DFT results

formula; symmetry; system; functional; surface EA [eV]
Ba8Ni6N7; C2/c; (010) surface, ending in 2 Ba over 2 N, from the bulk band edges; HSE; 2.0
Ag2MgGeS4(112); #82; terminated by S over Ag2MgGe, from the bulk band edges; HSE; 5.1
CaHfS3; Pnma; (100) surface, 3.5 Å film; GGA-PBEsol; 4.8
Ba2GeTe2S2(10-4); #11; terminated by Ba0.5Te0.5 (out of Ba2GeTe2S2) over a half-occupied layer of Ba2GeTe2S2, Ba1.5GeTe1.5S2 (out of Ba2GeTe2S2) and Ba2GeTe2S2, from the bulk band edges; r²SCAN+rVV10; 2.4